DFT-r2SCAN run on Tb-Pd-Ga compound TbPdGa (Pnma, No. 62) finished: width of hyperbolic range = 0.00 eV, mean interband ε2 from 800 to 2500 nm = 44
DFT-r2SCAN run on Hf-Ni-Ga compound Hf6NiGa2 (P-62m, No. 189) finished: formation energy = -0.42 eV per atom
MACE-MPA-0 (machine-learned potential) run on cobalt aluminum germanide Co5Al4Ge (P4/mmm, No. 123), uniaxially strained by +1% along [001], zero transverse strain finished: lowest optical phonon at the zone centre (negative if imaginary) = 90.58 cm⁻¹
r2SCAN+rVV10 run on CeCl6F2 (P-1, No. 2) finished: hole density of states mass = 8.2 m_e, effective density of valence states at 300 K = 5.9e+20 per cm³, distance to the next valence band = 0.24 eV
r2SCAN+D3(BJ) run on ordered Ta0.5Nb0.5OBr2I (Cm, No. 8) finished: lowest optical phonon at the zone centre (negative if imaginary) = -122.6 cm⁻¹
DFT-r2SCAN run on manganese nickel germanide MnNi14Ge (P4/mmm, No. 123) finished: magnetisation = 0.83 T, spin polarisation at Fermi level = -71 %
rVV10 run on 2H-WS2 (P63/mmc), +4.5% shear strain between [0001] and [1-100] finished: lowest optical phonon at the zone centre (negative if imaginary) = 19.77 cm⁻¹
r2SCAN+rVV10 run on Ba4As (Cm) finished: nearest neighbours (Ba–As) = 3.35 Å
r2SCAN with spin–orbit coupling run on Fe-Ir-Zn compound Fe14IrZn (Cmmm, No. 65) finished: spin magnetisation = 2.28 T
DFT-PBEsol run on Br2H4MgO2 (C2/m, No. 12) finished: lowest optical phonon at the zone centre (negative if imaginary) = 44.91 cm⁻¹, mean electronic relative permittivity = 2.710, long-wavelength refractive index (mean over directions) = 1.646
r2SCAN with HSE06 band edges run on Si(111) contacted by Nb5Si3 (remark: this method failed its lab check) finished: electron barrier = 0.34 eV, hole barrier = 0.78 eV
DFT (LDA) run on W-Cr-Mo compound W2Cr3Mo (Amm2, No. 38) finished: density of states within about 0.2 eV of the Fermi level = 0.688 states/eV per atom
DFT-r2SCAN run on C2N2Sc3Zr2 (R-3m, No. 166), non-spin-polarized finished: density = 4.89 g/cm³, cohesive energy = 6.69 eV/atom, states at Fermi level = 0.254 per eV per atom
DFT-r2SCAN run on Ti-Nb-Ga compound TiNb2Ga2 (P4/mbm, No. 127) finished: plasma frequency = 3.71 eV, rms Fermi velocity = 3.46 ×10⁵ m/s, resistivity times mean free path = 13.0 ×10⁻¹⁶ Ω m², lowest plasma frequency = 3.00 eV, highest plasma frequency = 4.83 eV, resistivity times mean free path along best axis = 7.87 ×10⁻¹⁶ Ω m²
PBEsol+DMFT at 600 K with a fixed double counting run on lanthanum cobalt carbide LaCoC (P42/mmc, No. 131), double counting: fixed, bands: pbesol, kelvin: 600 finished: magnetic ions' share of the states at the poorer edge of the gap by DMFT, taken as 0 if there is no gap or a wide band sets it = 0.00 %
DFT-r2SCAN run on TmScO2Se (P21/m) finished: electron effective mass = 0.85 electron masses